DFT results

Crystal; Symmetry; Theory; Volume [Å³ per atom]
SrFeTeO6; C2; r2SCAN+U; 13.7